{"formula": "ScCl3", "sg": "R-3", "xc": "r2SCAN+rVV10", "energy above hull [meV/atom]": 0.0, "cohesive energy [eV/atom]": 4.55, "density [g/cm³]": 2.46, "experimental value": "cohesive energy = 4.45 eV per atom (heats of formation), density = 2.4 g/cm³ (298 K)"}